[DFT-r2SCAN] Ba3Fe(CN)3 (P63/m): volume of the conventional unit cell (Z = 2) = 411.4 Å³
[optB88-vdW] HfO₄Sn (I4₁/a): volume of the conventional unit cell = 277.8 Å³, number of atoms in the cell = 24, volume per atom = 11.58 Å³
[SevenNet-0 (machine-learned potential)] Cu₄O₄Sc₂Se₃TeY₂ (I4mm): volume of the conventional unit cell = 522.1 Å³, number of formula units Z = 2
[r2SCAN+U] ZnFe7Si4O16 (Pmn21): volume of the conventional unit cell (56 atoms) = 614.9 Å³
[DFT-PBE] HfRb₂S₃ (Cmc2₁): volume of the conventional unit cell = 918.2 Å³, number of atoms in the cell = 24
[rev-vdW-DF2] Ge₄SSeTe₂ (Pm): volume of the conventional unit cell = 203.2 Å³, number of formula units Z = 1, volume per atom = 25.40 Å³
[r2SCAN+rVV10] Ir₃Y₅ (P6₃/mcm): volume of the conventional unit cell (Z = 2) = 369.0 Å³
[DFT-PBEsol] BaSrZr2O6 (Amm2): volume of the conventional unit cell = 288.6 Å³, number of formula units Z = 2
[DFT-r2SCAN] Fr2KInH2F4 (I4/mmm): volume of the conventional unit cell = 403.7 Å³, number of formula units Z = 2
[PET-OMAD-S (machine-learned potential)] AgLa (Pm3̄m): volume of the conventional unit cell (2 atoms) = 53.40 Å³
[CHGNet 0.3.0 (machine-learned potential)] perovskite CaMnO₃ (Pnma) (remark: not the ground state): volume of the conventional unit cell = 218.5 Å³, number of formula units Z = 4, volume per atom = 10.93 Å³
[HISS] C₆MoTa₄V (P3̄m1): volume of the conventional unit cell (Z = 1) = 124.7 Å³
[DFT-r2SCAN] LiVO3 (R3c): volume of the conventional unit cell (hexagonal axes) = 282.9 Å³, number of formula units Z = 6, volume per atom = 9.430 Å³
[optB86b-vdW] NiRhW₂ (Pmm2): volume of the conventional unit cell (4 atoms) = 55.72 Å³, volume per atom = 13.93 Å³
[DFT (LDA)] Al₃InMg₂O₈ (Cm): volume of the conventional unit cell = 254.1 Å³, number of formula units Z = 2, volume per atom = 9.073 Å³
[WC] AuCs₂I (P4/mmm): volume of the conventional unit cell (4 atoms) = 163.5 Å³
[DFT (LDA)] cubic Br₃CdCs: volume of the conventional unit cell = 159.8 Å³, number of formula units Z = 1
[DFT-r2SCAN] cubic Rb₂Se: volume of the conventional unit cell (Z = 4) = 522.1 Å³
[PBE+rVV10L] Si₅Sn (P3m1): volume of the conventional unit cell (Z = 1) = 135.6 Å³, volume per atom = 22.60 Å³
[PBE+U] GdPt2Ga2 (P4/nmm): volume of the conventional unit cell (Z = 2) = 189.4 Å³
[DFT-r2SCAN] C₄Ge₂Si₅Sn (R3): volume of the conventional unit cell (hexagonal axes) = 516.5 Å³, number of atoms in the cell = 36, volume per atom = 14.35 Å³
[DFT-PBEsol] BaAu3Ga2 (P6/mmm): volume of the conventional unit cell (Z = 1) = 126.9 Å³, volume per atom = 21.14 Å³
[HSE12s] AuMoRu (I4mm): volume of the conventional unit cell (6 atoms) = 92.56 Å³, volume per atom = 15.43 Å³
[PBE+U] Cr3NiP4O16 (Pm): volume of the conventional unit cell (Z = 1) = 272.2 Å³